Computed values

Compound  Space group  Method  Effective mass of electrons [m0]
NaNi4P3O12  Pnnm  r²SCAN+U  11.00
ZnMg3Br8  R-3m  r²SCAN+rVV10  0.43
Pb2SICl  P3m1  r²SCAN+rVV10  0.40
TaFeRa2O6  Fm-3m  r²SCAN+U  3.70